Compound, Space group, Method, Result
trigonal hafnium niobium gallium carbide (HfNbGaC), P3m1, PBEsol, cell volume (12 atoms) 179.3 Å³
orthorhombic rhenium technetium germanide (Re4Tc5Ge), Amm2, r2SCAN, cell volume 287.4 Å³; number of formula units Z 2; volume per atom 14.37 Å³
orthorhombic hafnium niobium oxide (Hf3NbO8), Amm2, WC, unit-cell volume 259.1 Å³; number of atoms in the cell 24
tetragonal intermetallic Au2Cd3, I4/mmm, r2SCAN, unit cell volume (10 atoms) 193.0 Å³
monoclinic intermetallic YAgGa, C2/m, HSE06, conventional cell volume 255.1 Å³; number of atoms in the cell 12; volume per atom 21.26 Å³
tetragonal Li10CuO4(O2)2, P-4, r2SCAN, cell volume 167.6 Å³; number of atoms in the cell 19
trigonal lead zinc telluride (PbZnTe2), P3m1, SevenNet-l3i5 (machine-learned potential), cell volume 148.2 Å³; number of formula units Z 1
hexagonal intermetallic YPd2Al, P6_3/mmc, r2SCAN, unit cell volume (Z = 2) 150.4 Å³; volume per atom 18.80 Å³